According to r2SCAN+rVV10, Ba4(O2)Br6 in Cmc21 has a total spin moment of 0.00 μB/formula unit.
At the r2SCAN level, Sc12ZnAl3 in P4/mmm shows a total magnetic moment of 6.36 μB per formula unit.
According to r2SCAN, NiRuCuSi in F-43m has a net magnetic moment of 0.00 μB per formula unit.
According to r2SCAN, Y2Ni2Pt5Zn in P4/mbm has a magnetic moment per formula unit of 0.65 μB.
According to r2SCAN, Hf3Ge2N2 in P-3m1 has a net magnetisation per formula unit of 0.00 Bohr magnetons.
At the PBEsol level, Fe2RuPb in Fm-3m (remark: another spin order may be lower) shows a magnetic moment per formula unit of 5.78 μB.
According to PBE, Cr(SO4)(OH) in Cc has a magnetic moment per formula unit of 0.00 μB.
At the r2SCAN level, CaIrO3-type MgSiO3 shows a total spin moment per formula unit of 0.00 μB.